- LaPb<sub>2</sub>F<sub>7</sub> [I4]: r2SCAN calculated direct gap E<sub>g</sub>^dir 4.80 eV
- dolomite-type SrSnB<sub>2</sub>O<sub>6</sub>: HSE06 calculated direct gap E<sub>g</sub>^dir 6.29 eV
- BeCN2 [Pc]: HSE06 calculated direct gap E<sub>g</sub>^dir 3.03 eV
- KLuSnO4 [Pmmn]: HSE06 calculated direct gap E<sub>g</sub>^dir 4.09 eV
- Tl3CrO4 [P21]: r²SCAN+U calculated direct gap E<sub>g</sub>^dir 0.51 eV
- ZnAlPSe [Pmc21]: HSE06 calculated direct gap E<sub>g</sub>^dir 3.20 eV, density 3.79 g cm⁻³
- Sn<sub>2</sub>AlLiAs<sub>4</sub> [I-4]: HSE06 calculated direct gap E<sub>g</sub>^dir 1.35 eV
- Mg<sub>4</sub>LaNaP<sub>4</sub> [P2/c]: HSE06 calculated direct gap E<sub>g</sub>^dir 1.96 eV
- Ga<sub>3</sub>Ru [P4<sub>2</sub>/mnm]: HSE06 calculated direct gap E<sub>g</sub>^dir 1.23 eV
- Lu<sub>3</sub>O<sub>4</sub>Br [Cmcm]: PBE calculated direct gap E<sub>g</sub>^dir 3.55 eV
- antiperovskite PbCa<sub>3</sub>O [Pm-3m]: HSE06 calculated direct gap E<sub>g</sub>^dir 0.41 eV
- UCs<sub>4</sub>O<sub>5</sub> [I4]: HSE06 calculated direct gap E<sub>g</sub>^dir 3.96 eV
- TcNaF<sub>6</sub> [R-3]: r2SCAN calculated direct gap E<sub>g</sub>^dir 0.43 eV
- CaVO3Cl [Pnma]: HSE06 calculated direct gap E<sub>g</sub>^dir 4.21 eV
- CaTiO3 [R3c]: r2SCAN calculated direct gap E<sub>g</sub>^dir 3.32 eV [lab value: CaTiO3 (orthorhombic perovskite, Pnma): smallest direct gap 3.5 eV (Gamma-Gamma, approximate)]
- K<sub>2</sub>ZrB<sub>2</sub>O<sub>6</sub> [R-3m]: HSE06 calculated direct gap E<sub>g</sub>^dir 5.30 eV